DFT results

Ca2WMoO6 (#14) was studied in r2SCAN+U, where its elastic stiffness C11 equals 255 GPa, its elastic stiffness C12 equals 161 GPa, its elastic stiffness C13 equals 102 GPa, its elastic stiffness C22 equals 287 GPa, its elastic stiffness C23 equals 102 GPa and its elastic stiffness C33 equals 308 GPa.

Within r2SCAN, Na2PbF4 (#227) is found to have a sodium electric field gradient (V_zz) of -0.54 ×10²¹ V/m², a Na-site field-gradient asymmetry parameter of 0.00, a magnitude of the Na quadrupole coupling constant of 1.35 MHz, a max. NQR freq. (Na) of 0.674 MHz and a Pb-site field-gradient asymmetry parameter of 0.00.

Within r2SCAN+rVV10 shifted to the HSE06 gap, C6H6N2O2S (P21/c) is found to have a photon energy hν at the 1 per micron onset of direct absorption of 4.16 eV, a calculated absorption onset relative to the band gap of 0.03 eV, a photon energy hν at the 10 per micron onset of direct absorption of 4.24 eV, an α at 589 nm (direct transitions only) of 0.00 per μm and a limiting efficiency of a 0.5-micrometre-thick solar cell based on the direct absorption spectrum of 0.0 %.

Within r2SCAN+rVV10, MnZrTe3 (P21/m) (at 300 K) is found to have a median group velocity of heat-carrying phonons along the direction of lowest thermal conductivity of 1.0 km s⁻¹ and a median τ_ph (heat carriers, lowest-κ direction) of 12 ps.

Within HSE06, Sb at the Sn position (SbSn) in Ca2Sn (#62) (remark: further charges may be stable) is found to have an E(0/+) - E_VBM of 0.39 eV and an E_CBM - E(0/+) of 0.00 eV.

Within r2SCAN+SOC, electrons in Sr2Nb2O7 (C2/m) is found to have a max. power factor/τ (T = 300 K) of 20 ×10¹⁰ W/(m K² s), a max. power factor/τ (T = 600 K) of 20 ×10¹⁰ W/(m K² s) and a max. power factor/τ (T = 900 K) of 18 ×10¹⁰ W/(m K² s).

Within r2SCAN, L12 Ti3Al (#221) is found to have a volume-normalized absorption cross section of a small nanosphere in water (400–700 nm) of 14 μm²/μm³ and a volume-normalized absorption cross section of a small nanosphere in water (700–1350 nm) of 4.7 μm²/μm³.

Within PBEsol, BaLi4GeSi2 (#123) is found to have a bulk modulus B of 31 GPa.